First-principles data

Crystal  Symmetry  System  Theory  Median phonon MFP for thermal transport [nm]  Median phonon group velocity (heat-carrying modes) [km/s]  Thermal-conductivity-weighted median phonon lifetime [ps]
Mg3P2  P42/nmc  at 600 K  r2SCAN  27  3.4  6.2
CeLi$_{2}$P$_{2}$  P$\bar{3}$m1, #164  evaluated at temperature T = 300 K  r2SCAN  60  2.9  20